Simulation summary

Compound  Symmetry  System  Functional  Frequency at which the normalised accumulated lattice thermal conductivity reaches 50% [cm⁻¹]  Frequency at which the normalised accumulated lattice thermal conductivity reaches 90% [cm⁻¹]
Ni9O10  P-1, no. 2  at 300 K  r²SCAN+U  83  178
MgBe2N2  P-3m1  at 300 K  DFT-r2SCAN  219  495
Ta2Zn3O8  C2/c, no. 15  at 300 K  DFT-r2SCAN  39  113
CrMn2SbO6  P21/c, no. 14  at 300 K  r²SCAN+U  64  262